| compound | symmetry | theory | E above hull [meV/atom] | atomisation energy per atom [eV per atom] | Fermi-level density of states [per eV per atom] | bare Sommerfeld coefficient [mJ/(mol K²)] | volumetric mass density [g/cm^3] | ΔEf with SOC [eV per atom] |
|---|---|---|---|---|---|---|---|---|
| hexagonal Sc3AuAl3Ge2 | No. 189 | DFT (r2SCAN) | 0.0 | 4.51 | 0.60 | 12.69 | 5.76 | -0.743 |